Simulation summary

CdZn3Te4 [P-43m], Zn 2p core electrons, reference: zinc, in space group 194
functional: DFT (r2SCAN)
core-level-to-VBM binding energy difference: 1021.59 eV
XPS chemical shift: -0.21 eV
initial-state BE shift: -1.12 eV
screening correction to the initial-state core-level shift: 0.90 eV

Zn2Mo3O8 [P63mc], Mo 3d5/2 core electrons
functional: r2SCAN+U
core-level-to-VBM binding energy difference: 229.47 eV

alpha-SrTa2O6, Ta 4f7/2 core electrons
functional: hybrid DFT (HSE06)
core-level-to-VBM binding energy difference: 22.49 eV

Fe2TeO6 [P42/mnm], Te 3d5/2 core level
functional: r2SCAN+U
core-level-to-VBM binding energy difference: 574.24 eV